Simulation summary

Task: estimate the r²SCAN+rVV10 with HSE06 band edges result for the Pt(100)/ML InSe contact (remark: this method failed a lab check: a barrier's change between two contacts, against spectra).
Answer: electron barrier 0.631 eV and hole barrier 1.781 eV

Q: What does r²SCAN+rVV10 give for Pb2ThCl8 (Cm)?
A: The electron density of states mass is 1.8 m_e, the effective density of conduction states at 300 K is 6.1e+19 per cm³, the distance to the next conduction band is 0.45 eV, the hole mass is 1.3 m_e, the hole density of states mass is 3.3 m_e and the effective density of valence states at 300 K is 1.5e+20 per cm³.

Q: What does r²SCAN with HSE06 band edges give for K-site Tb in K2HfH6 (P-62m)?
A: The unpaired electrons outside 4f shells (charge +2) is 0.00, the unpaired electrons outside 4f shells (charge +1) is 1 and the unpaired electrons outside 4f shells (charge -1) is 1.

Q: What does r²SCAN give for Ca2Ag5Ga2 (P4/mmm)?
A: The field gradient Vzz (Ga) is 1.76 ×10²¹ V/m², the field gradient's asymmetry (Ga) is 0.00, the quadrupole coupling size (Ga) is 7.28 MHz and the highest NQR line (Ga) is 3.64 MHz.